First-principles data

- Cd4GeS6 (space group Cc): r2SCAN with spin–orbit coupling spin-orbit-induced spin splitting in the valence band 0.00 meV, CB spin splitting 0.00 meV